rhombohedral F6PbRa [R-3], temperature: 300
functional: HSE06 hybrid DFT
lattice thermal conductivity along the most conductive direction at 300 K from the Boltzmann transport equation with HSE06: 1.09 W m⁻¹ K⁻¹
directionally averaged lattice thermal conductivity κL of the isotopically pure crystal at 300 K from the HSE06 phonon BTE: 0.98 W m⁻¹ K⁻¹
four-phonon scattering fraction for heat-carrying phonons at 300 K (BTE, HSE06): 23.1 %
phonon MFP at 50% of cumulative κL at 300 K from the HSE06 Boltzmann transport equation: 2.7 nm
a-axis lattice thermal conductivity at 300 K (BTE, HSE06): 0.93 W m⁻¹ K⁻¹
HSE06-BTE κl ∥ b at 300 K: 0.93 W m⁻¹ K⁻¹

beryl (Al2Be3O18Si6)
functional: HSE06+D3
static dielectric constant ε0: 5
experimental value: static permittivity 6.75 (beryl)

orthorhombic BiInO3 [Pnma], O 1s core level
functional: HSE06 hybrid DFT
EB referred to the valence-band maximum (VBM): 527.04 eV

rhombohedral Br6IrKNa2 [R3]
functional: HSE06 hybrid DFT
calculated band gap: 3.4 eV

orthorhombic MnO4Se [Pnma], neutral missing Mn atom (V_Mn), Mn-rich
functional: r2SCAN+U
change in total magnetization: 3 μB

monoclinic In2Na3NiO6 [C2/m]
functional: r2SCAN+U
total magnetic moment per atom: 0.0 Bohr magnetons per atom

cubic PbPdTi [F-43m]
functional: SCAN+rVV10
calculated band gap: 0.5 eV

cubic Ge3O12Sb4 [I-43d]
functional: r2SCAN meta-GGA
G: 37 GPa
modulus of elasticity: 84 GPa

tetragonal ordered GeTe0.8Se0.2 [I4/mmm]
functional: r2SCAN+SOC
remark: The undoped crystal's own electrons and holes change the coefficient by 10 μV/K or more up to 10¹⁸ per cm³ at 300 K, up to 10¹⁹ at 600 K and up to 10²⁰ at 900 K, and the second set's often at heavier doping and lower temperature too. Those values hang on the gap, and on giving electrons and holes the same relaxation time. r2SCAN usually makes a gap too narrow. HSE06 gives these bands a gap of 0.25 eV
undoped Seebeck coefficient at 600 K: 100 uV/K

monoclinic AsIn3Se3 [Cm], conduction electrons
functional: r2SCAN+SOC
remark: The undoped crystal's own electrons and holes change the coefficient by 10 μV/K or more up to 10¹⁸ per cm³ at 600 K and up to 10¹⁸ at 900 K, and the second set's often at heavier doping and lower temperature too. Those values hang on the gap, and on giving electrons and holes the same relaxation time. r2SCAN usually makes a gap too narrow. HSE06 gives these bands a gap of 0.91 eV
Seebeck coefficient α for a doping density of 1e+18/cm³ at 600 K: -289 uV/K
Seebeck coefficient α for a doping density of 1e+19/cm³ at 600 K: -134 uV/K
Seebeck coefficient α for a doping density of 1e+20/cm³ at 600 K: -45 uV/K

monoclinic AgAl2La2 [C2/m]
functional: r2SCAN meta-GGA
real part ε1 of the complex permittivity for 633 nm light: -4.5
ε2 at 633 nm: 26

monoclinic GeLa4SbTe2 [P2/m]
functional: r2SCAN+rVV10
electron occupation of the 5d subshell per lanthanum atom: 2.0
electron occupation of the 4f subshell per lanthanum atom: 0.2
occupied La 4f band center relative to the Fermi level: -1.93 eV
electron occupation of the 4s subshell per germanium atom: 1.4
occupied Ge 4s band center relative to the Fermi level: -7.63 eV
electron occupation of the 4p subshell per germanium atom: 3.1

tetragonal Nd10S19 [P4_2/n], N on the S site (N_S), site 8g at 0.08 0.61 0.75, in the growth that favours it most
functional: r2SCAN with HSE06 band edges
E_f(q = -1, EF = E_VBM): 3.56 eV

orthorhombic BaF4Zn [Cmc2_1]
functional: HSE06 hybrid DFT
calculated band gap: 7.1 eV

orthorhombic Cs2NiSb2 [Cmcm]
functional: r2SCAN+rVV10
energy above the hull (EAH): 28 meV/atom
E_coh: 2.88 eV/atom
mass density: 5.17 g/cm3
formation enthalpy with spin-orbit coupling: -0.471 eV/atom

PtSi3As2 [P1], O on As's site, site 1a at 0.94 0.56 0.59
functional: r2SCAN with HSE06 band edges
(0/+) donor level above the valence band: 0.25 eV
donor ionization energy (0/+): 0.51 eV
acceptor ionization energy (−/0): 0.72 eV
(−/0) acceptor level below the conduction band: 0.05 eV